Calculated properties

| Formula | Symmetry | Theory | Result |
|---|---|---|---|
| BaAg6Ge2 | P4/mmm | DFT (r2SCAN) | interband contribution to ε_2 at 0.5 eV 41; interband contribution to ε_2 at 0.75 eV 47; interband contribution to ε_2 at 1 eV 26; interband contribution to ε_2 at 1.25 eV 25; interband contribution to ε_2 at 1.5 eV 18; interband contribution to ε_2 at 2 eV 17 |
| tetragonal GaRu5Mg2P2 | P4/mbm, tetragonal | DFT (r2SCAN) | interband contribution to ε_2 at 0.5 eV 51; interband contribution to ε_2 at 0.75 eV 20; interband contribution to ε_2 at 1 eV 19; interband contribution to ε_2 at 1.25 eV 17; interband contribution to ε_2 at 1.5 eV 14; interband contribution to ε_2 at 2 eV 14 |
| tetragonal In2Cu2PtNiZr2 | P-4m2, tetragonal | DFT (r2SCAN) | interband contribution to ε_2 at 3 eV 15; interband contribution to ε_2 at 5 eV 12 |
| ScPd2Cu2 | C2/m | DFT (r2SCAN) | interband contribution to ε_2 at 0.5 eV 50; interband contribution to ε_2 at 0.75 eV 35; interband contribution to ε_2 at 1 eV 23; interband contribution to ε_2 at 1.25 eV 18; interband contribution to ε_2 at 1.5 eV 16; interband contribution to ε_2 at 2 eV 17 |
| orthorhombic AgHf3C | Cmcm, orthorhombic | DFT (r2SCAN) | interband contribution to ε_2 at 0.5 eV 47; interband contribution to ε_2 at 0.75 eV 37; interband contribution to ε_2 at 1 eV 30; interband contribution to ε_2 at 1.25 eV 26; interband contribution to ε_2 at 1.5 eV 23; interband contribution to ε_2 at 2 eV 16 |
| orthorhombic ordered ScSb0.75P0.25 | Cmmm, orthorhombic | DFT (r2SCAN) | interband contribution to ε_2 at 3 eV 17; interband contribution to ε_2 at 5 eV 7.7 |
| orthorhombic Sn2Pd3 | Ibam, orthorhombic | DFT (r2SCAN) | interband contribution to ε_2 at 3 eV 12; interband contribution to ε_2 at 5 eV 5.8 |
| tetragonal Zn4Au8La | I4/mmm, tetragonal | DFT (r2SCAN) | interband contribution to ε_2 at 3 eV 5.9; interband contribution to ε_2 at 5 eV 5.9 |